Calculated properties

Zr6Ru5Al7 [P63/mcm], 99Ru Mössbauer spectrum / DFT-r2SCAN / average Mössbauer isomer shift (IS) referenced to ruthenium metal: -0.09 mm/s
chalcopyrite CuAlS2(101) surface, S-terminated, with Al, S and Al beneath, from the bulk band edges / DFT-HSE06 / surface electron affinity (EA): 3.23 eV
Sr6TiO8 [Fm-3m] / DFT-r2SCAN / ν of the strongest IR band: 210 cm-1 / highest infrared intensity among the vibrational modes: 4167 km/mol / summed IR intensity ΣI_IR: 11445 km/mol / highest polar LO phonon frequency: 540 cm-1
C3H3InO6 [P63] / r2SCAN+rVV10 / valence-band separation Ev1 − Ev2: 0.00 eV